Calculated properties

Crystal; Space group; Theory; Largest local moment [μB]; Volume magnetization μ0M [T]; Energetic preference for ferromagnetism over the lowest-lying alternative ordering [meV per magnetic atom]
Na2CuO2; Cmc2_1; r2SCAN; 0.59; 0.00; -12